DFT results

r²SCAN with HSE06 band edges run on HfSb on amorphous HfO2 (remark: a learned potential made the glass; doubtful) finished: hole barrier height = 4.16 eV
r²SCAN+rVV10 run on NaAm₃I₈ in R3̄m finished: ρλ figure of merit along the worst transport axis = 752 ×10⁻¹⁶ Ω m², degree of transport spin polarisation = 100 %
DFT (r2SCAN) run on TiNi₂Zn in P4/mmm finished: ρλ figure of merit along the worst transport axis = 9.40 ×10⁻¹⁶ Ω m²
DFT (r2SCAN) run on LaAgAl in Imm2 finished: Bader partial charge averaged over La sites = 1.38 e, Bader partial charge averaged over Ag sites = -1.28 e, Bader partial charge averaged over Al sites = -0.09 e